formula; symmetry; case; functional; remark; electron effective mass m* [m_e]
BaSr3S4; Cmmm; -; r2SCAN+D4; doubtful; 0.43
C₁₀H₁₂MnN₂O₈S₂; P2₁/c, No. 14; -; r2SCAN+rVV10; -; 7.30
Ir₂Sn₂SeS; Pc, No. 7; +2.4% equibiaxial strain in (010); DFT-HSE06; -; 2.29
PaFeH₆; R3̄m, No. 166; -; DFT-r2SCAN; -; 5.90
CaAgPO4; Cmcm; -; DFT-r2SCAN; -; 0.44
AlCrNbO₆; P4₂nm, No. 102; -; r2SCAN+U; -; 5.90
Rb₂ZnNp₂S₆; C2/m, No. 12; -; r2SCAN+rVV10; -; 8.90
K4Tb3TmSe8; R-3m; -; r2SCAN+rVV10; -; 0.57